DFT results

- Ba4ErRu3O12 in Cm: DFT (r2SCAN) max. spin moment in a sphere (excl. 4f moments) 1.29 Bohr magnetons
- HoMn<sub>2</sub>Si<sub>2</sub> in I4/mmm: DFT (r2SCAN) max. spin moment in a sphere (excl. 4f moments) 2.35 Bohr magnetons